Computed values

A (110)-oriented surface of Co$_{5}$InAl$_{4}$ (space group P4/mmm) (4.0 Å film) was studied in PBEsol+SOC, where its D(E) averaged from about 0.2 eV below to about 0.2 eV above E$_{F}$ equals 1.329 states/eV per atom, its largest on-site spin moment equals 1.317 μ_B and its maximum absolute local orbital moment equals 0.089 μ_B.

Within DFT (r2SCAN), a (10$\bar{1}$0)-oriented surface of SrPtIn (space group P$\bar{6}$2m) (6.6 Å film) (remark: doubtful) is found to have a D(E) averaged from about 0.2 eV below to about 0.2 eV above E$_{F}$ of 0.425 states/eV per atom.

NiCu2Sn2 (space group P-6m2) (on the lattice of PdCu2Sn2) was studied in DFT (PBEsol), where its D(E) averaged from about 0.2 eV below to about 0.2 eV above E$_{F}$ equals 0.333 states/eV per atom.

Within vdW-DF2, Cd4SSeTe2 (space group C2/m, No. 12) is found to have a D(E) averaged from about 0.2 eV below to about 0.2 eV above E$_{F}$ of 0.357 states/eV per atom.

Within DFT (PBEsol), ScInSe$_{2}$ (space group P6$_{3}$/mmc) (on the lattice of ScInS2) is found to have a D(E) averaged from about 0.2 eV below to about 0.2 eV above E$_{F}$ of 0.158 states/eV per atom.

SrZrCo$_{2}$ (space group P4/mmm) (on the lattice of CaZrCo2) was studied in PBEsol+SOC, where its D(E) averaged from about 0.2 eV below to about 0.2 eV above E$_{F}$ equals 0.755 states/eV per atom, its largest on-site spin moment equals 0.368 μ_B and its maximum absolute local orbital moment equals 0.024 μ_B.

BaTiP$_{2}$ (space group R$\bar{3}$m) was studied in SCAN+rVV10, where its D(E) averaged from about 0.2 eV below to about 0.2 eV above E$_{F}$ equals 0.220 states/eV per atom and its mean carrier speed at the Fermi energy equals 4.986 10⁵ m/s.

CaLiGa$_{3}$ (space group I$\bar{4}$m2) (-1.5% uniaxial strain along [100]) was studied in hybrid DFT (HSE06), where its D(E) averaged from about 0.2 eV below to about 0.2 eV above E$_{F}$ equals 0.331 states/eV per atom, its strain energy per atom equals 0.547 meV per atom and its σ (uniaxial, tension positive) equals -0.716 GPa.

Within MS-PBEl, GdSnC (space group P4/nmm) (on the lattice of GdSnO) is found to have a D(E) averaged from about 0.2 eV below to about 0.2 eV above E$_{F}$ of 0.598 states/eV per atom and a largest on-site spin moment of 6.781 μ_B.

CaY2P (space group R-3m) was studied in TPSS, where its D(E) averaged from about 0.2 eV below to about 0.2 eV above E$_{F}$ equals 1.038 states/eV per atom and its mean carrier speed at the Fermi energy equals 2.159 10⁵ m/s.

NbAu$_{4}$ (space group I4/m) (-2.4% uniaxial strain along [001]) was studied in hybrid DFT (HSE06), where its D(E) averaged from about 0.2 eV below to about 0.2 eV above E$_{F}$ equals 0.684 states/eV per atom, its strain energy per atom equals 3.614 meV per atom and its σ (uniaxial, tension positive) equals -2.342 GPa.

Within DFT-LDA, GeV$_{2}$C$_{2}$Sn (space group I$\bar{4}$m2) is found to have a D(E) averaged from about 0.2 eV below to about 0.2 eV above E$_{F}$ of 0.743 states/eV per atom, a near-E$_{F}$ spin polarization of 67.18 % and a largest on-site spin moment of 1.754 μ_B.

AuSn (space group P6/mmm) (on the lattice of CuSn) was studied in DFT (PBEsol) (remark: doubtful), where its D(E) averaged from about 0.2 eV below to about 0.2 eV above E$_{F}$ equals 0.363 states/eV per atom.

Within hybrid DFT (HSE06), PtSn$_{4}$ (space group Ccce) (+2.25% shear strain between [010] and [001]) is found to have a D(E) averaged from about 0.2 eV below to about 0.2 eV above E$_{F}$ of 0.236 states/eV per atom, a strain energy per atom of 1.144 meV per atom and a shear stress of 0.624 GPa.

Ti$_{4}$ZnInN$_{2}$ (space group P$\bar{6}$m2) (-2% uniaxial strain along [1-100]) was studied in rMS-RPBEl, where its D(E) averaged from about 0.2 eV below to about 0.2 eV above E$_{F}$ equals 0.457 states/eV per atom.

Within MS-PBEl, HfTaSe$_{4}$ (space group P$\bar{3}$m1) (+1.5% biaxial strain in the (0001) plane, other dimensions held) is found to have a D(E) averaged from about 0.2 eV below to about 0.2 eV above E$_{F}$ of 0.407 states/eV per atom.

dichromium boride (Cr$_{2}$B) (space group I4/mcm) was studied in revTPSS, where its D(E) averaged from about 0.2 eV below to about 0.2 eV above E$_{F}$ equals 0.822 states/eV per atom.

Within SCAN+rVV10, nickel germanide (NiGe) (space group P4/nmm) (-4.5% biaxial strain in the (110) plane, other dimensions held) is found to have a D(E) averaged from about 0.2 eV below to about 0.2 eV above E$_{F}$ of 0.269 states/eV per atom, a mean carrier speed at the Fermi energy of 6.461 10⁵ m/s, a strain energy per atom of 84.57 meV per atom and a mean in-plane normal stress in the tension-positive convention of -27.77 GPa.

Within DFT-LDA, ScAl$_{2}$Si$_{2}$ (space group P$\bar{3}$m1) is found to have a D(E) averaged from about 0.2 eV below to about 0.2 eV above E$_{F}$ of 0.370 states/eV per atom.

Within WC, a (100)-oriented surface of NiAgCu$_{2}$ (space group I4/mmm) (7.5 Å film) (remark: doubtful) is found to have a D(E) averaged from about 0.2 eV below to about 0.2 eV above E$_{F}$ of 0.637 states/eV per atom.

Within WC, Ti$_{6}$O (space group P$\bar{3}$1m) is found to have a D(E) averaged from about 0.2 eV below to about 0.2 eV above E$_{F}$ of 0.780 states/eV per atom.

HfIr$_{2}$B$_{2}$ (space group I4/mmm) was studied in r2SCAN+rVV10, where its D(E) averaged from about 0.2 eV below to about 0.2 eV above E$_{F}$ equals 0.221 states/eV per atom.

Within DFT (r2SCAN), Ni$_{5}$InSn$_{2}$ (space group R3m) (at 2 GPa) is found to have a D(E) averaged from about 0.2 eV below to about 0.2 eV above E$_{F}$ of 0.586 states/eV per atom.

Fe$_{8}$Cd (space group I4/mmm) was studied in DFT (PBEsol), where its D(E) averaged from about 0.2 eV below to about 0.2 eV above E$_{F}$ equals 0.889 states/eV per atom, its near-E$_{F}$ spin polarization equals -2.16 % and its largest on-site spin moment equals 2.387 μ_B.

Within LAK, MgLa$_{3}$O (space group Pm$\bar{3}$m) (remark: doubtful) is found to have a D(E) averaged from about 0.2 eV below to about 0.2 eV above E$_{F}$ of 0.698 states/eV per atom.

Ca2ZnNi2 (space group Immm) (+1.6% biaxial strain in the (100) plane) was studied in OFR2, where its D(E) averaged from about 0.2 eV below to about 0.2 eV above E$_{F}$ equals 0.518 states/eV per atom, its strain energy per atom equals 2.124 meV per atom and its mean in-plane normal stress in the tension-positive convention equals 1.316 GPa.

Within hybrid DFT (HSE06), TaNbAu$_{8}$ (space group P4/m) is found to have a D(E) averaged from about 0.2 eV below to about 0.2 eV above E$_{F}$ of 0.573 states/eV per atom.

The (110) surface of ScPdAuZn (space group F-43m) (11.3 Å film) was studied in HISS+SOC (remark: doubtful: the k-mesh, or the interpolation on it, may be too coarse), where its D(E) averaged from about 0.2 eV below to about 0.2 eV above E$_{F}$ equals 0.444 states/eV per atom.

Within DFT (PBEsol), VRuAgZn (space group F$\bar{4}$3m) is found to have a D(E) averaged from about 0.2 eV below to about 0.2 eV above E$_{F}$ of 0.998 states/eV per atom, a mean carrier speed at the Fermi energy of 2.796 10⁵ m/s, a near-E$_{F}$ spin polarization of 27.28 % and a largest on-site spin moment of 0.962 μ_B.

YScC (space group P2/m) (+1.6% uniaxial strain along [010]) was studied in DFT (PBEsol), where its D(E) averaged from about 0.2 eV below to about 0.2 eV above E$_{F}$ equals 0.930 states/eV per atom, its strain energy per atom equals 2.357 meV per atom and its σ (uniaxial, tension positive) equals 2.158 GPa.

The (100) surface of CaPtGe (space group Imm2) (10.8 Å film) was studied in DFT-LDA, where its D(E) averaged from about 0.2 eV below to about 0.2 eV above E$_{F}$ equals 0.430 states/eV per atom.

PtWSe$_{4}$ (space group C2/m) was studied in SCAN+rVV10, where its D(E) averaged from about 0.2 eV below to about 0.2 eV above E$_{F}$ equals 0.495 states/eV per atom.